| compound | space group | case | functional | calculated E_g,opt [eV] | experiment |
|---|---|---|---|---|---|
| Li(H2SeO3)(HSeO3) | Pc | at the r2SCAN geometry | G0W0 and the Bethe-Salpeter equation, for the lowest exciton, which may be dark or indirect | 5.83 | optical gap = 4.9 eV (single crystal, 293 K, optical absorption edge) |